Computed values

ruthenium molybdenum chromium nitride (Ru2MoCrN4) (space group P-6m2, hexagonal) by PBEsol+DMFT -> Sommerfeld constant 20.800 mJ/(mol K²)
titanium ruthenium germanide (Ti3Ru4Ge) (space group Pmmm, orthorhombic) by DFT-r2SCAN -> convex hull distance ΔE_hull 47 meV atom⁻¹, cohesive energy 6.14 eV/atom, D(EF) 0.14 per eV per atom, unrenormalised electronic heat capacity coefficient 2.64 mJ/(mol K²), ρ 9.11 g/cm^3
Sc7Ti (space group P-6m2) by PET-OMAD-S (machine-learned potential) -> coefficient of linear expansion at room temperature averaged over the three principal axes 8.748 10⁻⁶/K, mode-averaged Grüneisen parameter at room temperature 0.786, constant-pressure heat capacity at room temperature 190.96 J/(mol K), standard entropy at 298.15 K 267.76 J/(mol K)
intermetallic Ni3Bi4 (space group C2/m, monoclinic) by DFT-r2SCAN -> convex hull distance ΔE_hull 16 meV atom⁻¹, cohesive energy 3.28 eV/atom, D(EF) 0.56 per eV per atom, unrenormalised electronic heat capacity coefficient 9.17 mJ/(mol K²), ρ 11.15 g/cm^3, SOC-corrected formation energy 0.075 eV/atom